GeSb2Se4 (space group No. 166), holes
functional: HSE06+SOC
Seebeck coefficient at 900 K (doping 1e+18 per cm³): 79 μV/K
Seebeck coefficient at 900 K (doping 1e+19 per cm³): 313 μV/K
Seebeck coefficient at 900 K (doping 1e+20 per cm³): 234 μV/K
Seebeck coefficient at 900 K (doping 1e+21 per cm³): 103 μV/K